Computed values

According to DFT (r2SCAN), a (010)-oriented Y3Mg2Ir2PdZn surface in Amm2 (Y-terminated, with Ir beneath) has a work function φ of 3.1 eV.